Computed values

1. C₈H₂₀Cu₄N₂O₁₈P₄ in P-1: r2SCAN+rVV10 energy above the hull (EAH) 198 meV/atom, cohesive energy (E_coh) 4.50 eV atom⁻¹, crystallographic density D_x 2.56 g/cc
2. RbAs₄O₆I in P6/mmm: r2SCAN+rVV10 energy above the hull (EAH) 0.0 meV/atom, cohesive energy (E_coh) 4.05 eV atom⁻¹, crystallographic density D_x 4.54 g/cc, heat of formation with spin-orbit effects included -1.411 eV atom⁻¹
3. SnTl₂LiI₅ in Cmc2₁: r2SCAN+rVV10 energy above the hull (EAH) 2 meV/atom, cohesive energy (E_coh) 2.70 eV atom⁻¹, crystallographic density D_x 5.82 g/cc, heat of formation with spin-orbit effects included -0.755 eV atom⁻¹
4. CsPuP₂O₈ in P-3: DFT-r2SCAN energy above the hull (EAH) 38 meV/atom, cohesive energy (E_coh) 5.40 eV atom⁻¹, crystallographic density D_x 4.50 g/cc, heat of formation with spin-orbit effects included -2.642 eV atom⁻¹